DFT results

crystal & space group & case & theory & remark & result \\
\hline
monoclinic In4NSb2As & Cm & - & PBEsol & - & DOS within ~0.4 eV of EF 0.166 states/eV per atom; max. Γ phonon freq. (computed cell) 489.0 cm⁻¹ \\
rhombohedral V3NaCs2F12 & R-3 & - & r2SCAN+U shifted to the HSE06 gap & - & absorption threshold for vertical transitions at α = 1 μm⁻¹ 3.31 eV; calculated optical absorption onset relative to Eg 0.00 eV; absorption threshold for vertical transitions at α = 10 μm⁻¹ 3.32 eV; α at 589 nm (direct transitions only) 0.00 per μm; limiting efficiency of a 0.5-micrometre-thick solar cell based on the direct absorption spectrum 1.1 % \\
orthorhombic Au5Pt5Ba2 & Pmmm & Cu_Au defect (6-fold site), 1 in 10 & r2SCAN & - & DOS within ~0.4 eV of EF 0.422 states/eV per atom \\
Ba3Tb2P4S16 & Pbcn & - & HSEsol & 4f levels left out & calculated smallest valence-to-conduction band separation at the same k-point 3.34 eV \\